w-boron nitride (P6₃mc, hexagonal) by MACE-MPA-0 (machine-learned potential) => unit cell volume (4 atoms) 23.41 Å³, volume per atom 5.852 Å³